DFT results

DFT (r2SCAN) run on Sc₁₂Ni₆Au [Im3̄] finished: energy above hull = 38 meV/atom, cohesive energy = 4.58 eV/atom, states at Fermi level = 0.92 per eV per atom, unenhanced Sommerfeld coefficient = 41.2 mJ/(mol K²), density = 5.07 g/cm³, formation energy with spin-orbit coupling = -0.393 eV/atom
DFT (r2SCAN) run on Ca₂IrPdN [P4/mmm] finished: energy above hull = 47 meV/atom, cohesive energy = 4.75 eV/atom, states at Fermi level = 0.32 per eV per atom, unenhanced Sommerfeld coefficient = 3.75 mJ/(mol K²), density = 7.01 g/cm³, formation energy with spin-orbit coupling = -0.704 eV/atom
DFT (r2SCAN) run on La₃MgNi₂ [P4/mmm] finished: energy above hull = 80 meV/atom, cohesive energy = 3.95 eV/atom, states at Fermi level = 0.93 per eV per atom, unenhanced Sommerfeld coefficient = 13.14 mJ/(mol K²), density = 6.11 g/cm³
DFT (r2SCAN) run on La₂YSc [Pmmm] finished: energy above hull = 64 meV/atom, cohesive energy = 3.94 eV/atom, states at Fermi level = 0.99 per eV per atom, unenhanced Sommerfeld coefficient = 9.36 mJ/(mol K²), density = 5.19 g/cm³